First-principles data

K2CaCoF6 in #10 by r²SCAN+U => electrons per atom (filled shells, K 3p) 6.0, band centre from the valence band top (filled shells, K 3p) -12.41 eV, electrons per atom (filled shells, Co 3d) 7.1, band centre from the valence band top (filled shells, Co 3d) -2.10 eV, electrons per atom (filled shells, F 2p) 5.8, band centre from the valence band top (filled shells, F 2p) -3.64 eV
NaTlCaF6 in P42nm by r2SCAN meta-GGA => electron mass (in the ab plane) 0.88 m_e, electron mass (along c) 0.89 m_e